Calculated properties

compound & space group & theory & result & experimental value \\
\hline
Ti9PbSi2C6 & P63/mmc & r²SCAN & density 5.63 g/cm³; energy above competing phases 13 meV/atom; cohesive energy 6.43 eV/atom; states at Fermi level 0.35 per eV per atom & - \\
rucklidgeite (PbBi$_2$Te$_4$) & R$\bar{3}$m, rhombohedral & vdW-DF-cx & density 7.99 g/cm³; energy above competing phases -4 meV/atom & density 7.93 g/cm³ (trigonal, X-ray density) \\